{"formula": "Al2Fe", "sg": "Fddd", "xc": "r2SCAN", "electron effective mass along c [mₑ]": 0.35, "effective electron mass in the a direction [mₑ]": 1.3, "electron effective mass along [010] [mₑ]": 1.4}
{"formula": "CoCu2Fe3O24P6", "sg": "R3", "xc": "r²SCAN+U", "electron effective mass in the ab plane [mₑ]": 6.2, "electron effective mass along c [mₑ]": 3.1}
{"formula": "As2O7Zr", "sg": "P21/c", "xc": "r2SCAN", "effective electron mass in the a direction [mₑ]": 0.81, "electron effective mass along [010] [mₑ]": 0.92, "conduction-band effective mass normal to the (001) plane [mₑ]": 1.8}
{"formula": "SrCaCuO3", "sg": "C2/m", "xc": "r2SCAN", "electron effective mass along [010] [mₑ]": 0.78, "m_n* at 4° to the bc-plane normal [mₑ]": 3.7, "effective mass of electrons at an angle of 4° to the crystallographic c axis [mₑ]": 38}
{"formula": "BaF8HgPb2", "sg": "Pmmm", "xc": "r2SCAN", "effective electron mass in the a direction [mₑ]": 0.74, "electron effective mass along [010] [mₑ]": 0.93, "electron effective mass along c [mₑ]": 1.2}
{"formula": "C10H8Br2N2Zn", "sg": "P-1", "xc": "r²SCAN+rVV10", "effective mass of electrons at an angle of 20° to the crystallographic c axis [mₑ]": 3.3, "effective mass of electrons at an angle of 12° to the crystallographic b axis [mₑ]": 4.8, "m_n* at 13° to the bc-plane normal [mₑ]": 14}
{"formula": "TiVSe2I2", "sg": "Imm2", "xc": "r²SCAN+rVV10", "effective electron mass in the a direction [mₑ]": 3.5, "electron effective mass along [010] [mₑ]": 17, "electron effective mass along c [mₑ]": 46}
{"formula": "C6H6NO6P", "sg": "P21", "xc": "r²SCAN+rVV10", "electron effective mass along [010] [mₑ]": 1.6, "effective electron mass in the a direction [mₑ]": 2.7}